DFT results

the Sc0.6Si0.4O1.7/4H-SiC heterojunction was studied in dielectric-dependent PBE0 (remark: a learned potential made the glass), where its calculated insulator band gap equals 7.04 eV. Within r2SCAN, tetragonal nickel selenide Ni2Se [P4/nmm] is found to have a ΔE_f of 0.00 eV/atom. Within AM05, rhombohedral sodium barium antimonide Na4BaSb2 [R-3m] is found to have a volume of 31.4 Å^3/atom. monoclinic strontium tin sulfide SrSn3S4 [Pm] was studied in r2SCAN+rVV10 shifted to the HSE06 gap, where its long-wavelength refractive index equals 3.31, its high-frequency relative permittivity equals 10.9, its 589 nm refractive index equals 4.04, its birefringence in the long-wavelength limit equals 0.298, its Δn at 589 nm equals 0.778 and its lowest photon energy with direct absorption coefficient α_dir ≥ 1 μm⁻¹ equals 1.16 eV. triclinic copper niobium oxide CuNb3O8 [P-1] (temperature: 300) was studied in r2SCAN, where its phonon thermal conductivity along the c axis at 300 K from r2SCAN Boltzmann transport calculations equals 2.65 W/mK. orthorhombic Ba2LuH3O2 [Cccm] was studied in r2SCAN, where its volume equals 16.6 Å^3/atom. Iridium-193 Mössbauer spectra of hexagonal rubidium iridium fluoride Rb3IrF8 [P6_3mc] was studied in r2SCAN, where its δ(Ir) relative to metallic Ir equals -0.90 mm/s. Within r2SCAN, hexagonal Y3WO6(BO3) [P6_3] is found to have a high-frequency relative permittivity of 4.09, a phonon contribution to the static permittivity of 11.1, an index of refraction of 2.02, a birefringence of 0.027, an electronic zero-frequency reflectivity R(0) of 0.114 and an electronic polarizability of 20.1 Å³ per formula unit. Within RPBE, the (01-1) surface of Ni3Pt2 [P-1] is found to have a DFT-RPBE adsorption energy E_ads of C of 2.25 eV. orthorhombic Sc-Ta-Co compound Sc2TaCo2 [Cmmm] was studied in r2SCAN+rVV10, where its calculated band gap E_g equals 0.00 eV. Ba3FeS5 [Pnma] was studied in r2SCAN+rVV10, where its occupation n_5p per Ba atom equals 6.0, its normalized first moment of the occupied Ba 5p projected density of states about E_F equals -12.25 eV, its occupation n_3d per Fe atom equals 6.3, its normalized first moment of the occupied Fe 3d projected density of states about E_F equals -3.90 eV, its occupation n_3p per S atom equals 5.1 and its normalized first moment of the occupied S 3p projected density of states about E_F equals -2.04 eV. Within r2SCAN, tetragonal GaTiSbO6 [P4_2nm] (300 K) is found to have a phonon frequency below which 50% of the heat is carried of 87 1/cm and a phonon frequency below which 90% of the heat is carried of 213 1/cm.